MgZr₃Ir₂NiIn₂ (Amm2) | PBEsol+DMFT | electronic heat capacity coefficient γ 15.039 mJ/(mol K²)
SrTi3Ag5 (Cmcm) | PET-MAD, harmonic, at constant volume, on a structure that the potential relaxed and DFT didn't | harmonic heat capacity at 298 K by a learned potential 215.1 J/(mol K)
Rh₂Ir₃S₈ (C2/m) | r2SCAN | energy above hull 93 meV/atom | cohesive energy 4.77 eV/atom | states at Fermi level 0.47 per eV per atom | unenhanced Sommerfeld coefficient 14.4 mJ/(mol K²) | density 7.80 g/cm³ | formation energy with spin-orbit coupling -0.467 eV/atom
Co₂Ag₂Cu (C2/m), (001) facet, 5.5 Å thick | PBEsol+DMFT | electronic heat capacity coefficient γ 133.85 mJ/(mol K²)